DFT results

## Cs2PtBr4Cl2 (I4/mmm)
r2SCAN+rVV10 results
electron band mass: 0.63 m_0

## CsLiLa2Se4 (Cmcm)
r2SCAN+rVV10 results
electron band mass: 0.71 m_0

## Na2CsSb (R-3m, #166)
HSE06 results
electron band mass: 0.14 m_0

## Rb2Cs2OBr2 (I4/mmm, #139)
PBEsol results
electron band mass: 0.36 m_0